{"formula": "Sn₂GeSi₅", "sg": "Amm2", "xc": "r2SCAN meta-GGA", "unit-cell volume [Å³]": 380.8, "number of atoms in the cell": 16}
{"formula": "BiCu₈In₇Se₈S₈", "sg": "C2", "xc": "r2SCANh", "unit-cell volume (Z = 2) [Å³]": 1483}
{"formula": "chalcopyrite CuInS₂", "xc": "SevenNet-0 (machine-learned potential)", "unit-cell volume (Z = 4) [Å³]": 346.9}
{"formula": "Y₄SeS₅", "sg": "P1̄", "xc": "PET-OMat-S (machine-learned potential)", "unit-cell volume [Å³]": 266.1, "number of atoms in the cell": 10, "volume per atom [Å³]": 26.61}
{"formula": "Ba₂MgGa₇", "sg": "P4̄m2", "xc": "r2SCAN meta-GGA", "unit-cell volume (Z = 1) [Å³]": 229.7, "volume per atom [Å³]": 22.97}
{"formula": "CdZnS₂", "sg": "P4̄m2", "xc": "r2SCAN+rVV10", "unit-cell volume [Å³]": 88.04, "number of formula units Z": 1}
{"formula": "Ta4AlC3", "sg": "P63/mmc", "xc": "revPBE", "unit-cell volume (16 atoms) [Å³]": 208.8}
{"formula": "FeRh₂In", "sg": "R3̄m", "xc": "r2SCAN meta-GGA", "remark": "not the ground state", "unit-cell volume (hexagonal axes, 12 atoms) [Å³]": 179.3}
{"formula": "YGaN₂", "sg": "P4/mmm", "xc": "r2SCAN meta-GGA", "unit-cell volume (4 atoms) [Å³]": 50.43}
{"formula": "BaZn", "sg": "Pm-3m", "xc": "HSE06 hybrid DFT", "unit-cell volume [Å³]": 70.57, "number of atoms in the cell": 2}
{"formula": "SnSi₅", "sg": "I4̄m2", "xc": "PET-OMAD-S (machine-learned potential)", "unit-cell volume (Z = 2) [Å³]": 265.3, "volume per atom [Å³]": 22.11}
{"formula": "LiSe", "sg": "Immm", "xc": "r2SCAN meta-GGA", "unit-cell volume (8 atoms) [Å³]": 153.9}
{"formula": "CaAl₂Si₂", "sg": "P3̄m1", "xc": "GGA-PBE", "unit-cell volume (5 atoms) [Å³]": 105.9}
{"formula": "Cs₂KAuO₂", "sg": "P4₂/mnm", "xc": "r2SCAN+rVV10", "unit-cell volume [Å³]": 314.9, "number of atoms in the cell": 12}
{"formula": "TiTaC₂", "sg": "P6₃/mmc", "xc": "r2SCAN meta-GGA", "unit-cell volume (Z = 4) [Å³]": 172.5, "volume per atom [Å³]": 10.78}
{"formula": "CaAl₂HfO₆", "sg": "P4/mmm", "xc": "MACE-MPA-0 (machine-learned potential)", "unit-cell volume (Z = 1) [Å³]": 99.79}